Calculated properties

According to r2SCAN, tetragonal BaSr2Ca9 in P4/mmm has a crystal density of 1.98 g cm⁻³.